Calculated properties

Cu3S2F2 [P21/c, #14]
functional: DFT-r2SCAN
maximum sphere-projected spin moment: 0.48 μB
energy difference E_non-AM − E_AM between the most stable non-altermagnetic and altermagnetic orders: -8.1 meV per magnetic atom

Zr4GaC2S [P-6m2]
functional: DFT-r2SCAN
room-temperature resistivity: 26.2 uOhm cm

La2ZrO5 [C2/c, #15]
functional: DFT-r2SCAN
ρ: 6.08 g/cm3
E_hull (compound itself excluded from the hull): 45 meV atom⁻¹
cohesive energy E_c: 7.18 eV per atom

La3BiO7 [Cmcm, #63]
functional: DFT-r2SCAN
Bi-site V_zz: 28.0 ×10²¹ V/m²
quadrupole asymmetry parameter for bismuth: 0.38
abs(C_Q) for Bi: 286 MHz
highest nuclear quadrupole resonance frequency of bismuth: 47.1 MHz

La2NiGa12(102) surface [P4/nbm, #125], terminated by Ga over 2 Ga, Ga, 2 Ga, Ga, La2Ni and 2 Ga
functional: DFT-r2SCAN
surface energy γ: 1.08 J m⁻²

Ga7AlSb8 [F-43m, #216], Sb monovacancy (VSb), on the 16e position, fractional coordinates 0.37, 0.37, 0.37
functional: r2SCAN+rVV10 with HSE06 band edges
remark: further charges may be stable
trap level E_t − E_v (+/2−): 0.35 eV
trap depth E_c − E_t (+/2−): 0.57 eV
trap level E_t − E_v (2−/3−): 0.42 eV
trap depth E_c − E_t (2−/3−): 0.51 eV

BaSb2(PO4)4 [R-3, #148]
functional: DFT-HSE06
calculated bandgap energy: 3.71 eV

BaBi2O6 [P-31m, #162]
functional: r2SCAN shifted to the HSE06 gap
long-wavelength refractive index: 2.00
electronic part of the relative permittivity (ε_el): 3.98
refractive index at a wavelength of 589 nm: 2.08
double refraction at long wavelengths: 0.062
Δn(589 nm): 0.072
V_d: 14

Mg3In4Sn [C2/m, #12]
functional: DFT-r2SCAN
spectral reflectance R(λ) at 450 nm: 76 %
spectral reflectance R(λ) at 550 nm: 81 %
spectral reflectance R(λ) at 633 nm: 85 %
spectral reflectance R(λ) at 650 nm: 85 %

amorphous Fe72Nb11Si9B8
functional: DFT-r2SCAN
remark: a learned potential made the glass
mass density: 7.398 g/cm3
mean number of nearest neighbours: 12.216
average distance between bonded atoms: 2.578 Å
formation energy E_f: 0.007 eV per atom

Ga4GeBi2Te [I-42m]
functional: r2SCAN+rVV10
ρ: 6.47 g/cm3
cohesive energy E_c: 3.06 eV per atom
DOS(E_F): 0.00 per eV per atom

MgHg3S4 [R3m]
functional: DFT-r2SCAN
volume per atom: 25.2 A^3/atom

Ca8Bi5Te [I-4]
functional: r2SCAN+rVV10
mean Bader charge on calcium atoms: 1.38 e
mean Bader charge on bismuth atoms: -1.89 e
mean Bader charge on tellurium atoms: -1.56 e

LiBa3Mo2O9 [P-3m1]
functional: r2SCAN+U
calculated bandgap energy: 0.00 eV

Be2TeSe [I-42d, #122], temperature: 600 K
functional: DFT-r2SCAN
lattice thermal conductivity along the a axis: 20 W m⁻¹ K⁻¹
lattice thermal conductivity along the b axis: 20 W m⁻¹ K⁻¹
lattice thermal conductivity along [001]: 20 W m⁻¹ K⁻¹

CuSe [P63mc, #186]
functional: DFT-r2SCAN
spectral reflectance R(λ) at 450 nm: 20 %
spectral reflectance R(λ) at 550 nm: 71 %
spectral reflectance R(λ) at 633 nm: 84 %
spectral reflectance R(λ) at 650 nm: 85 %

TlCuZrS3 [Cmcm], holes
functional: r2SCAN + SOC
remark: The undoped crystal's own electrons and holes change the coefficient by 10 μV/K or more up to 10¹⁹ per cm³ at 900 K, and the second set's often at heavier doping and lower temperature too. Those values hang on the gap, and on giving electrons and holes the same relaxation time. r2SCAN usually makes a gap too narrow
absolute Seebeck coefficient S(T = 300 K) at doping level N = 1e+18 cm⁻³: 543 uV/K
absolute Seebeck coefficient S(T = 300 K) at doping level N = 1e+19 cm⁻³: 345 uV/K
absolute Seebeck coefficient S(T = 300 K) at doping level N = 1e+20 cm⁻³: 151 uV/K
absolute Seebeck coefficient S(T = 300 K) at doping level N = 1e+21 cm⁻³: 37 uV/K

SrBiSbO6 [P-31c, #163]
functional: DFT-r2SCAN
O c-axis RMS displacement at 298 K: 0.099 Å
298 K rms displacement ⟨u_⊥c²⟩^(1/2) of oxygen atoms: 0.092 Å

scheelite-type SrMoO4 [I41/a]
functional: DFT-r2SCAN
implicit (volume expansion) part of the temperature derivative of the energy gap at 300 K: 0.02 meV/K
ΔE_g from zero-point lattice expansion: 2 meV
lattice-expansion term of the band-gap renormalisation at 300 K: 5 meV

Tl2BaTe2 [R-3m], temperature: 300
functional: Boltzmann equation in the hybrid HSE06+D3
average lattice thermal conductivity at 300 K from the Boltzmann transport equation (HSE06): 0.92 W m⁻¹ K⁻¹
LTC in the most thermally resistive direction at 300 K from the phonon Boltzmann equation at the HSE06 level: 0.87 W m⁻¹ K⁻¹
ratio of maximum to minimum directional lattice thermal conductivity at 300 K from the Boltzmann transport equation with HSE06: 1.16
average phonon linewidth-to-frequency ratio at 300 K from the Boltzmann transport equation with HSE06: 4.40 %
wave-like tunneling fraction of κ_L at 300 K from the Boltzmann transport equation with HSE06: 12.00 %

Ca4Mg3H14 [P-62m], start: r²SCAN
functional: GW (G0W0 from r2SCAN)
calculated bandgap energy: 5.56 eV

Ag2BeSnS4 [I-4, #82], S monovacancy (VS)
functional: r2SCAN with HSE06 band edges
trap level E_t − E_v (2+/0): 0.38 eV
trap depth E_c − E_t (2+/0): 1.70 eV

SrCdO2 [R-3m]
functional: DFT-PBEsol
lowest zone-center optical phonon frequency (negative if imaginary): 96.74 1/cm
relative permittivity ε_r (electronic contribution, averaged over directions): 4.897
directionally averaged long-wavelength refractive index: 2.213
birefringence Δn (n_e − n_o): -0.080

Ti3Ag2In3 [Immm, #71]
functional: DFT-r2SCAN
Drude plasma frequency: 2.19 eV
Fermi-surface rms average of v_F: 2.76 ×10⁵ m/s
interconnect figure of merit ρλ: 30.5 ×10⁻¹⁶ Ω m²
ħω_p,min: 1.57 eV
max. plasma freq.: 2.56 eV
resistivity–mean free path product along the best axis: 24.3 ×10⁻¹⁶ Ω m²

Tl2PbS2 [R-3m, #166]
functional: r2SCAN+rVV10
volume per atom: 28.4 A^3/atom

C14H14Cu2I2N4 [C2/c, #15]
functional: r2SCAN+rVV10
calculated lowest direct bandgap: 1.07 eV
calculated band gap in the presence of spin-orbit coupling: 1.05 eV

K2Zn3(SeO3)4 [C2/c, #15]
functional: DFT-r2SCAN
effective electron mass at 13° to the [10−1] direction: 3.3 m₀
effective electron mass at 24° to the [101] direction: 11 m₀
effective electron mass in the b direction: 17 m₀

HoCoSn [Pnma, #62]
functional: DFT-r2SCAN
remark: metallic, and in good metals electrons carry most of the heat
ratio of bulk modulus to shear modulus: 1.56
speed of sound (longitudinal): 4.00 km/s
transverse sound velocity: 2.36 km/s
Debye sound velocity v_D: 2.61 km/s
θ_Debye: 283 K
theoretical minimum κ_L: 0.64 W m⁻¹ K⁻¹

HfTa2SiC4 [R3m]
functional: DFT-PBEsol
remark: doubtful: the average over energy may be far from the value at the Fermi level itself, and can even change the other way
near-Fermi-level density of states (DOS, window half-width ≈ 0.2 eV): 0.185 states/eV per atom

ScHf2Ni4Ge4 [Immm]
functional: DFT-r2SCAN
remark: metallic, and in good metals electrons carry most of the heat
ratio of bulk modulus to shear modulus: 1.71
speed of sound (longitudinal): 5.50 km/s
transverse sound velocity: 3.15 km/s
Debye sound velocity v_D: 3.50 km/s
θ_Debye: 425 K
theoretical minimum κ_L: 1.1 W m⁻¹ K⁻¹

ZnMoO4·H2O [C2/c]
functional: DFT-r2SCAN
E(VB) − E(VB−1): 0.11 eV

NiSbO2 [C2221, #20]
functional: r2SCAN+U
elastic tensor component C44: 38.3 GPa
elastic tensor component C55: 59.3 GPa
elastic tensor component C66: 17.6 GPa